Simulation summary

r2SCAN+rVV10 run on K2PbSnBr2Cl4 (P21/c), (112) surface (remark: perhaps lowered by a distortion) finished: surface energy = 0.21 J/m2
Boltzmann equation in r2SCAN+U run on Ag3Cu8AuO6 (C2/m) finished: share of the lattice thermal conductivity that is tunnelling between modes at 300 K by the Boltzmann equation in r2SCAN+U = 27.07 %, ratio of the best direction's lattice thermal conductivity to the worst's at 300 K by the Boltzmann equation in r2SCAN+U = 1.45, lattice thermal conductivity in its worst direction at 300 K by the Boltzmann equation in r2SCAN+U = 0.93 W/(m K), mean width of the phonons, as a share of their frequency, at 300 K by the Boltzmann equation in r2SCAN+U = 5.60 %, mean lattice thermal conductivity at 300 K by the Boltzmann equation in r2SCAN+U = 1.15 W/(m K)
DFT-r2SCAN run on CdBeO2 (110) (I-42d, tetragonal), O-terminated, with CdBe beneath finished: outer atoms move out from slab middle (O) = -0.09 Å
DFT-PBEsol run on Sr2MnHgO2Se2 (Cm) finished: volume = 21.6 Å³/atom
rMS-RPBEl run on MgLu3O (Pmmm, orthorhombic) finished: density of states within about 0.2 eV of the Fermi level = 0.726 states/eV per atom
DFT-r2SCAN run on YRh2IrGa4 (R-3m) finished: electrons per atom (filled shells, Y 4d) = 2.1, band centre from the Fermi level (filled shells, Y 4d) = -2.14 eV, electrons per atom (filled shells, Rh 4d) = 8.4, band centre from the Fermi level (filled shells, Rh 4d) = -2.72 eV, electrons per atom (filled shells, Ir 5d) = 8.1, band centre from the Fermi level (filled shells, Ir 5d) = -3.31 eV
DFT (LDA) run on HfTiAuCu (110) (P4mm, tetragonal), t_film = 6.9 Å (remark: doubtful: it includes the strain energy of another functional's geometry) finished: surface energy = 2.23 J/m2
DFT-r2SCAN run on HfFeP (Pnma, orthorhombic) finished: mean field temperature = 847 K, magnon bandwidth = 346 meV, fastest magnon speed = 58 km/s